Computed values

At the r²SCAN level, InLiCs2F6 [R-3m] shows a conventional cell volume (hexagonal axes) of 1022 Å³ and a number of formula units Z of 6.
According to r2SCAN+rVV10, BaLaGa [Pmmn] has a conventional cell volume (Z = 4) of 474.5 Å³ and a volume per atom of 39.54 Å³.
At the HSE level, InCuPd2 [P4/mmm] shows a conventional cell volume (4 atoms) of 61.69 Å³.
At the r2SCAN+rVV10 level, Nb3SI4Cl3 [P3m1] shows a conventional cell volume (Z = 1) of 305.0 Å³.